Calculated properties

Task: estimate the r2SCAN result for Cs$_{2}$YScSe$_{4}$ in No. 164 (+1.2% biaxial strain in the (11-20) plane).
Answer: calculated electronic band gap 1.91 eV

Q: What does HSE06 give for Pb$_{4}$HgS$_{4}$Te in No. 87?
A: The calculated electronic band gap is 0.00 eV.

Task: estimate the HSE06 result for Ba2YMoO6 in I4/mmm.
Answer: calculated electronic band gap 1.19 eV

Q: What does r2SCAN give for YSc$_{4}$S$_{6}$ in No. 63?
A: The calculated electronic band gap is 0.00 eV.

Task: estimate the r2SCAN result for ZrNbSn in I4/mmm.
Answer: calculated electronic band gap 0.00 eV

Q: What does optPBE-vdW give for Nb$_{3}$GaN in No. 63 (+1.6% biaxial strain in the (001) plane)?
A: The calculated electronic band gap is 0.00 eV.

Task: estimate the HSE06 result for potassium hexacyanoplatinate(IV) in No. 162.
Answer: calculated electronic band gap 7.29 eV

Q: What does r2SCAN+D3(BJ) give for ZrSe$_{5}$ in No. 63 (-1.6% uniaxial strain along [001])?
A: The calculated electronic band gap is 0.00 eV.

Task: estimate the HSE06 result for BaCrPO$_{6}$ in No. 149 (on the lattice of BaMoPO6).
Answer: calculated electronic band gap 1.71 eV

Q: What does HSE06 give for Ag$_{2}$In$_{2}$Te$_{3}$S in No. 5?
A: The calculated electronic band gap is 1.06 eV.

Task: estimate the HSE06 result for TlCoHfS3 in P21/m.
Answer: calculated electronic band gap 1.33 eV

Task: estimate the HSE06 result for ZrIr4Zn2Sn in P4/mmm.
Answer: calculated electronic band gap 0.00 eV